DFT results

* SrPt2 in Fd-3m: r2SCAN meta-GGA (remark: without LO-TO splitting) highest zone-center phonon 190 cm⁻¹
* orthorhombic Sc2Ru3Al in Cmmm, no. 65: PET-MAD-S 1.6 (machine-learned potential) (remark: without LO-TO splitting) highest zone-center phonon 310 cm⁻¹